First-principles data

We ran r²SCAN on Nb8Ta [I4/mmm] and found that its wavelength at the reflectance minimum is 590 nm and its dip reflectivity R_dip is 51 %.
We ran r²SCAN on SrPdPtSi2 [I-4m2] and found that its wavelength at the reflectance minimum is 440 nm and its dip reflectivity R_dip is 28 %.